{"compound": "Sc8RhPd2", "space_group": "C2/m", "method": "r2SCAN meta-GGA", "volume of the conventional unit cell [Å³]": 456.5, "number of atoms in the cell": 22}
{"compound": "monoclinic Mo4Y2O15", "space_group": "P21/c", "method": "DFT (PBEsol)", "volume of the conventional unit cell [Å³]": 663.6, "number of formula units Z": 2}
{"compound": "tetragonal CdAg2GeTe4", "space_group": "I-4", "method": "PET-MAD-S 1.6 (machine-learned potential)", "volume of the conventional unit cell [Å³]": 517.5, "number of formula units Z": 2}
{"compound": "monoclinic Ag2Ba4N", "space_group": "P21/m", "method": "PET-OMAD-S (machine-learned potential)", "volume of the conventional unit cell [Å³]": 530.2, "number of atoms in the cell": 14}
{"compound": "YBiSe3", "space_group": "P21/m", "method": "DFT (PBE)", "volume of the conventional unit cell (20 atoms) [Å³]": 626.4}
{"compound": "orthorhombic SnPbF4", "space_group": "C2221", "method": "r2SCAN meta-GGA", "volume of the conventional unit cell [Å³]": 420.7, "number of atoms in the cell": 24}
{"compound": "NaLi3O2", "space_group": "P-4m2", "method": "r2SCAN meta-GGA", "volume of the conventional unit cell (6 atoms) [Å³]": 58.08, "volume per atom [Å³]": 9.680}
{"compound": "Fe2Al3", "space_group": "I4/mmm", "method": "r²SCAN+rVV10", "volume of the conventional unit cell (Z = 2) [Å³]": 120.3}